Calculated properties

## Fe3GaZn2 in #191
BEEF-vdW results
remark: not the ground state
unit cell volume (Z = 1): 93.39 Å³
volume per atom: 15.56 Å³

## SiO2 (silica) in #33
non-SCC DFTB (tight binding) results
unit cell volume (Z = 4): 167.2 Å³
volume per atom: 13.93 Å³

## Ca2Pd2Cu in Fdd2
r2SCAN results
volume of the conventional unit cell: 826.0 Å³
number of atoms in the cell: 40

## K2AuInI6 in #123
PET-OMat-S (machine-learned potential) results
unit cell volume (Z = 1): 420.6 Å³

## ZrTi2HfO8 in #65
PBEsol results
cell volume V: 274.5 Å³
number of atoms in the cell: 24

## HfSi3C4 in #156
PBEsol results
unit-cell volume (Z = 2): 186.7 Å³

## Rh5Pb in #155
HSE06 results
volume of the conventional unit cell (hexagonal axes): 268.1 Å³
number of atoms in the cell: 18

## Zr24IrO47 in #1
r2SCAN results
volume of the conventional unit cell (72 atoms): 857.5 Å³

## tetragonal strontium hafnate in #140
PBE results
volume of the unit cell: 281.1 Å³
number of atoms in the cell: 20

## GaAs (gallium arsenide) in #194
PBE results
cell volume V: 79.20 Å³
number of atoms in the cell: 4

## Tc2Al in #139
r2SCAN results
conventional cell volume (6 atoms): 83.40 Å³

## InTiF4 in P-43m
LDA results
conventional cell volume (6 atoms): 123.1 Å³

## MgZn2WN4 in #121
PET-MAD-S 1.6 (machine-learned potential) results
cell volume: 197.3 Å³
number of formula units Z: 2

## KCuSe in #194
PET-OMAD-S (machine-learned potential) results
unit cell volume: 140.6 Å³
number of atoms in the cell: 6
volume per atom: 23.43 Å³

## Na2HfF6 in P-62m
PBEsol results
cell volume (Z = 1): 101.2 Å³

## ScAl2Ga2N5 in I-4m2
MACE-MPA-0+D3(BJ) (machine-learned potential) results
unit-cell volume: 231.6 Å³
number of formula units Z: 2

## Ti4N3 in R-3m
HSE06 results
volume of the conventional unit cell (hexagonal axes): 220.3 Å³
number of formula units Z: 3

## CdGaAlSe3Te in #1
PET-MAD-S 1.6 (machine-learned potential) results
unit cell volume: 194.7 Å³
number of atoms in the cell: 7

## CdZn3Te4 in #160
PBEsol results
unit cell volume (hexagonal axes, 24 atoms): 705.6 Å³

## Sr2NdRuO6 in #12
r²SCAN+rVV10 results
volume of the conventional unit cell (Z = 2): 286.6 Å³
volume per atom: 14.33 Å³

## Pb2MgSn3Se6 in C2/m
PBEsol results
cell volume V: 631.6 Å³
number of formula units Z: 2

## LaScO4 in #8
r2SCAN results
cell volume V: 155.9 Å³
number of atoms in the cell: 12
volume per atom: 12.99 Å³

## NaSn2As2 in P63/mmc
r²SCAN+rVV10 results
cell volume V: 257.6 Å³
number of atoms in the cell: 10
volume per atom: 25.76 Å³

## La3Bi2Sb in #164
r2SCAN results
cell volume V: 218.5 Å³
number of atoms in the cell: 6

## Sc3Ir3Ge2B in #189
r2SCAN results
unit cell volume: 136.0 Å³
number of formula units Z: 1
volume per atom: 15.11 Å³

## MgCdAlGa3Se8 in #160
PBEsol results
volume of the unit cell (hexagonal axes, 42 atoms): 959.9 Å³

## Be3SiB2 in #224
r2SCAN results
unit cell volume (Z = 2): 102.1 Å³

## Ba2CoFe2O7 in P-421m
r²SCAN+U results
unit-cell volume (24 atoms): 391.0 Å³

## Ru2RhPt in #10
SevenNet-l3i5 (machine-learned potential) results
cell volume: 57.71 Å³
number of atoms in the cell: 4
volume per atom: 14.43 Å³

## B2 YCd in #221
r2SCAN results
unit cell volume (Z = 1): 52.20 Å³

## InBP2 in #115
PET-MAD-S 1.6 (machine-learned potential) results
volume of the conventional unit cell: 71.23 Å³
number of atoms in the cell: 4

## FrTlIBr in P2/m
r2SCAN results
unit-cell volume (Z = 2): 388.6 Å³